First-principles data

CoBe3Al2 (R-3m), (0001) surface; RPBE; adsorption energy of whole H2O in RPBE -0.33 eV